tetragonal TaZn2Ga (space group P4/mmm) | r2SCAN, from the optical spectrum | plasma energy of the free electrons: 5.37 eV
trigonal Sc3AgGa2 (space group P-3m1) | r2SCAN, from the optical spectrum | plasma energy of the free electrons: 2.68 eV
MgCu2 (space group P63/mmc) | r2SCAN, from the optical spectrum | plasma energy of the free electrons: 7.09 eV
tetragonal LiGe (space group I41/amd) | r2SCAN, from the optical spectrum | plasma energy of the free electrons: 4.98 eV
cubic Ta2WRu (space group Fm-3m) | r2SCAN, from the optical spectrum | plasma energy of the free electrons: 3.85 eV
CsCu3S3 (space group Pm-3n) | r2SCAN, from the optical spectrum | plasma energy of the free electrons: 2.66 eV
cubic Pd2InAl (space group Fm-3m) | r2SCAN, from the optical spectrum | plasma energy of the free electrons: 8.24 eV
Mn2Pd4InSb (space group P4/mmm) | r2SCAN, from the optical spectrum | plasma energy of the free electrons: 5.89 eV
tetragonal Y2BiO2 (space group I4/mmm) | r2SCAN, from the optical spectrum | plasma energy of the free electrons: 4.84 eV
rutile TaO2 (space group P42/mnm) | r2SCAN, from the optical spectrum | plasma energy of the free electrons: 4.96 eV